DFT results

Compound; Symmetry; System; Functional; Remark; Result; lab value
La5CuGa4; P4/mmm; -; DFT (r2SCAN); -; "energy above the hull (EAH) 79 meV/atom; cohesive energy 4.00 eV atom⁻¹; DOS(EF) 0.77 per eV per atom; Sommerfeld constant without mass enhancement 18.2 mJ/(mol K²); D_calc 6.54 g/cm3"; -
FeRe5; Cmmm, orthorhombic; -; PBEsol+DMFT; -; Sommerfeld coefficient γ 20.820 mJ/(mol K²); -
Cu3Na2Ge4O12; P-1, triclinic; -; DFT (r2SCAN); -; "Cv (T = 50 K) 67 J/(mol K); Cv (T = 100 K) 176 J/(mol K); Cv (T = 200 K) 317 J/(mol K); Cv (T = 298 K) 393 J/(mol K); Cv (T = 600 K) 481 J/(mol K); Cv (T = 1000 K) 506 J/(mol K)"; -
Ti5S2; C2/c; -; PBEsol+DMFT at 600 K with a fixed double counting; -; "relative DMFT spectral weight of the magnetic ions at the poorer gap edge (taken as 0 for no gap or a gap set by a wide band) 0.00 %; electronic heat capacity coefficient by DMFT 18.48 mJ/(mol K²)"; -
Cu2Cr3HfSe8; R-3m; -; DFT (r2SCAN); -; "energy above the hull (EAH) 6 meV/atom; cohesive energy 4.06 eV atom⁻¹; DOS(EF) 0.31 per eV per atom; Sommerfeld constant without mass enhancement 10.2 mJ/(mol K²); D_calc 6.22 g/cm3; formation energy per atom including spin-orbit coupling -0.858 eV atom⁻¹"; -
Ni2GdP2; I4/mmm, tetragonal; -; PBEsol+DMFT at 600 K with a fixed double counting; -; "relative DMFT spectral weight of the magnetic ions at the poorer gap edge (taken as 0 for no gap or a gap set by a wide band) 0.00 %; electronic heat capacity coefficient by DMFT 4.65 mJ/(mol K²)"; -
Cr2Ta4C3; P3m1, trigonal; -; PBEsol+DMFT; -; Sommerfeld coefficient γ 8.568 mJ/(mol K²); -
AgInGa5; P4/mmm; -; DFT (r2SCAN); -; "energy above the hull (EAH) 131 meV/atom; cohesive energy 2.67 eV atom⁻¹; DOS(EF) 0.36 per eV per atom; Sommerfeld constant without mass enhancement 6.02 mJ/(mol K²); D_calc 6.88 g/cm3"; -
Mn2CrTaO6; R3; -; r2SCAN+U; -; "S_vib(50 K) 10 J/(mol K); S_vib(100 K) 44 J/(mol K); S_vib(200 K) 124 J/(mol K); S_vib(298 K) 194 J/(mol K); S_vib(600 K) 345 J/(mol K); S_vib(1000 K) 467 J/(mol K)"; -
RuCo2Ni2; C2/m; (100) surface, 10.8 Å film; PBEsol+DMFT; -; Sommerfeld coefficient γ 61.15 mJ/(mol K²); -
Ba5Bi3F; I4/mcm; -; r2SCAN+rVV10; -; "Cv (T = 50 K) 146.7 J/(mol K); Cv (T = 100 K) 194.4 J/(mol K); Cv (T = 200 K) 215.1 J/(mol K); Cv (T = 298 K) 220.5 J/(mol K); Cv (T = 600 K) 223.2 J/(mol K); Cv (T = 1000 K) 224.1 J/(mol K)"; -
Ag3CoZr4; P4/mmm, tetragonal; -; PBEsol+DMFT; -; Sommerfeld coefficient γ 29.368 mJ/(mol K²); -
Al8Fe4Gd; I4/mmm, tetragonal; -; DFT (r2SCAN); -; "energy above the hull (EAH) 0.0 meV/atom; cohesive energy 4.33 eV atom⁻¹; DOS(EF) 0.46 per eV per atom; Sommerfeld constant without mass enhancement 14.0 mJ/(mol K²); D_calc 5.19 g/cm3"; -
GaInF6; R-3, rhombohedral; -; DFT (r2SCAN); -; "Cv (T = 50 K) 31.2 J/(mol K); Cv (T = 100 K) 79.2 J/(mol K); Cv (T = 200 K) 139.2 J/(mol K); Cv (T = 298 K) 165.6 J/(mol K); Cv (T = 600 K) 189.6 J/(mol K); Cv (T = 1000 K) 196.0 J/(mol K)"; -
Hg2BaNa6; P4/mmm, tetragonal; -; DFT (r2SCAN); -; "energy above the hull (EAH) 19 meV/atom; cohesive energy 1.23 eV atom⁻¹; DOS(EF) 0.61 per eV per atom; Sommerfeld constant without mass enhancement 13.05 mJ/(mol K²); D_calc 3.65 g/cm3; formation energy per atom including spin-orbit coupling -0.200 eV atom⁻¹"; -
Al2CS; I-42d, tetragonal; -; DFT (r2SCAN); -; "S_vib(50 K) 1.6 J/(mol K); S_vib(100 K) 10.4 J/(mol K); S_vib(200 K) 37.6 J/(mol K); S_vib(298 K) 63.2 J/(mol K); S_vib(600 K) 121.2 J/(mol K); S_vib(1000 K) 169.2 J/(mol K)"; -
WTiTaZrC4; Cm, monoclinic; -; PBEsol+DMFT; -; Sommerfeld coefficient γ 6.824 mJ/(mol K²); -
TiAs2O7; C2/c, monoclinic; -; DFT (r2SCAN); -; "S_vib(50 K) 11 J/(mol K); S_vib(100 K) 43 J/(mol K); S_vib(200 K) 114 J/(mol K); S_vib(298 K) 177 J/(mol K); S_vib(600 K) 318 J/(mol K); S_vib(1000 K) 437 J/(mol K)"; -
Ag5RbSe3; P4/nbm, tetragonal; -; DFT (r2SCAN); -; "energy above the hull (EAH) 7 meV/atom; cohesive energy 2.91 eV atom⁻¹; DOS(EF) 0.06 per eV per atom; Sommerfeld constant without mass enhancement 1.17 mJ/(mol K²); D_calc 6.94 g/cm3"; -
RhRu4V5; P4/mmm, tetragonal; -; DFT (r2SCAN); -; "energy above the hull (EAH) 45 meV/atom; cohesive energy 5.70 eV atom⁻¹; DOS(EF) 0.96 per eV per atom; Sommerfeld constant without mass enhancement 22.7 mJ/(mol K²); D_calc 9.34 g/cm3"; -
Zn2Pd3Ti4; P-3m1, trigonal; -; DFT (r2SCAN); -; "energy above the hull (EAH) 89 meV/atom; cohesive energy 4.19 eV atom⁻¹; DOS(EF) 0.50 per eV per atom; Sommerfeld constant without mass enhancement 10.53 mJ/(mol K²); D_calc 7.66 g/cm3"; -
Hf2PdCu; P4/mmm; (110) surface, 6.9 Å film; PBEsol+DMFT; -; Sommerfeld coefficient γ 13.644 mJ/(mol K²); -
Ho2Co3Ge5; C2/c; -; DFT (r2SCAN); -; "energy above the hull (EAH) 0.0 meV/atom; DOS(EF) 0.41 per eV per atom; Sommerfeld constant without mass enhancement 9.8 mJ/(mol K²); D_calc 9.10 g/cm3; net magnetic moment excluding 4f moments 1.28 μB per formula unit"; -
SnSrBaGe; Amm2, orthorhombic; -; DFT (r2SCAN); -; "energy above the hull (EAH) 36 meV/atom; cohesive energy 3.49 eV atom⁻¹; DOS(EF) 0.29 per eV per atom; Sommerfeld constant without mass enhancement 2.72 mJ/(mol K²); D_calc 5.03 g/cm3; formation energy per atom including spin-orbit coupling -0.749 eV atom⁻¹"; -
tetragonal Ta; P-42_1m, tetragonal; -; DFT (r2SCAN); -; "S_vib(50 K) 4.7 J/(mol K); S_vib(100 K) 14.8 J/(mol K); S_vib(200 K) 29.5 J/(mol K); S_vib(298 K) 38.9 J/(mol K); S_vib(600 K) 56.1 J/(mol K); S_vib(1000 K) 68.7 J/(mol K)"; Ta (Im-3m): standard entropy 9.9 cal/(mol K) (298 K)
RhRuTiHf; P4mm, tetragonal; -; DFT (r2SCAN); -; "energy above the hull (EAH) 76 meV/atom; cohesive energy 6.51 eV atom⁻¹; DOS(EF) 0.67 per eV per atom; Sommerfeld constant without mass enhancement 6.32 mJ/(mol K²); D_calc 11.3 g/cm3; formation energy per atom including spin-orbit coupling -0.820 eV atom⁻¹"; -
Rh2Y3Li; P-3m1, trigonal; -; DFT (r2SCAN); -; "energy above the hull (EAH) 18 meV/atom; cohesive energy 4.76 eV atom⁻¹; DOS(EF) 0.50 per eV per atom; Sommerfeld constant without mass enhancement 7.14 mJ/(mol K²); D_calc 6.36 g/cm3"; -
RuNbZrN3; P6_322, hexagonal; -; PBEsol+DMFT; -; Sommerfeld coefficient γ 8.790 mJ/(mol K²); -
hcp Ba; P6_3/mmc, hexagonal; hcp (A3) input geometry; DFT (PBEsol); -; entropy (298.15 K) 62.42 J/(mol K); Ba (bcc, Im-3m): standard entropy 62.8 J/(mol K) (298 K)
RaCrN3; P21/m; -; DFT (r2SCAN); -; "energy above the hull (EAH) 26 meV/atom; cohesive energy 4.55 eV atom⁻¹; DOS(EF) 0.11 per eV per atom; Sommerfeld constant without mass enhancement 1.35 mJ/(mol K²); D_calc 6.74 g/cm3; formation energy per atom including spin-orbit coupling -0.688 eV atom⁻¹"; -
NbSiC2; R3m, rhombohedral; -; PBEsol+DMFT; -; Sommerfeld coefficient γ 4.736 mJ/(mol K²); -
a-Se-As-Ge-Si (17 at.% As, 11 at.% Ge and 10 at.% Si, balance Se); -; -; r2SCAN+rVV10; a learned potential made the glass; "vibrational entropy at 300 K 4.64 k_B per atom; vibrational zero-point energy 31.6 meV/atom"; -